| Compound | Space group | Theory | States at the Fermi level [per eV per atom] |
|---|---|---|---|
| Cu12ZnGe3 | P4/mmm | DFT (r2SCAN) | 0.30 |
| Zr3VRu4 | P4/mmm | DFT (r2SCAN) | 0.37 |
| rhombohedral potassium palladium fluoride KPdF₆ | R-3m | DFT (r2SCAN) | 0.48 |
| rock-salt HoPo | - | r2SCAN+rVV10 | 0.64 |
| monoclinic rhodium telluride Rh₃Te₂ | P2₁/m | DFT (r2SCAN) | 0.39 |
| orthorhombic intermetallic Cr₆Rh₅Ir | Immm | DFT (r2SCAN) | 1.05 |
| monoclinic Sc₆SbSe₂S₃ | C2/m | DFT (r2SCAN) | 0.44 |
| tetragonal Ti₂Ni₂PtCuAl₂ | P-4m2 | DFT (r2SCAN) | 0.57 |
| Ca5Ge4 | C2/m | DFT (r2SCAN) | 0.27 |
| hexagonal intermetallic YCuIn | P-62m | DFT (r2SCAN) | 0.37 |
| TiAu3Zn | C2/m | DFT (r2SCAN) | 0.40 |
| tetragonal strontium palladium zinc antimonide Sr₂Pd₃ZnSb₄ | P-4m2 | DFT (r2SCAN) | 0.32 |
| tetragonal intermetallic Ca₃YIn₄ | P4/mmm | DFT (r2SCAN) | 0.46 |
| orthorhombic intermetallic LaMgZn | Pmma | DFT (r2SCAN) | 0.72 |
| Mn2Ni5Al | Fmmm | DFT (r2SCAN) | 0.72 |
| Y2Ni4RhGe3 | P-4m2 | DFT (r2SCAN) | 0.79 |
| rhombohedral cesium cerium manganese sulfide Cs₃Ce₃MnS₈ | R-3m | r2SCAN+rVV10 | 0.93 |
| cubic intermetallic Sc₁₂Pd₆Bi | Im-3 | DFT (r2SCAN) | 0.51 |
| Y2Ni2Ga7Ge | I4mm | DFT (r2SCAN) | 0.31 |
| alpha-V₅As₃ | - | DFT (r2SCAN) | 0.65 |
| tetragonal intermetallic ZrGa | I4₁/amd | DFT (r2SCAN) | 0.47 |
| orthorhombic indium antimonide InSb₃ | Amm2 | r2SCAN+rVV10 | 0.27 |
| orthorhombic intermetallic Ru₂CuAl₃ | Cmmm | DFT (r2SCAN) | 0.32 |
| tetragonal intermetallic ScTi₃Rh₁₂ | P4/mmm | DFT (r2SCAN) | 0.95 |
| orthorhombic Sr₂YGeS₅ | Cmc2₁ | DFT (r2SCAN) | 0.038 |
| monoclinic Fe₂AsTe₃ | Pm | DFT (r2SCAN) | 0.18 |
| tetragonal samarium platinum boride SmPt₃B | P4mm | DFT (r2SCAN) | 0.13 |
| tetragonal intermetallic Ru₂PdAl₃ | P4/mmm | DFT (r2SCAN) | 0.36 |
| hexagonal calcium rhodium silicide CaRh₆Si₄ | P-6m2 | DFT (r2SCAN) | 0.32 |
| orthorhombic intermetallic Mg₅Au₂In₂ | Cmce | DFT (r2SCAN) | 0.36 |
| Ca2LaPd4Ga2 | C2/m | DFT (r2SCAN) | 0.49 |
| rhombohedral ordered In₀.₅Al₀.₅O | R-3m | DFT (r2SCAN) | 0.001 |